Simulation summary

orthorhombic InVO$_4$, $\mathrm{Mo_{V}}$ center / HSE (remark: further charges may be stable) / (+/0) level relative to the valence band maximum 3.97 eV / (+/0) level's depth below the conduction band minimum 0.74 eV